DFT results

Formula	Symmetry	Functional	Lowest optical phonon at the zone centre (negative if imaginary) [cm⁻¹]
Cr3VCN	Imm2	MACE-MPA-0 (machine-learned potential)	129.9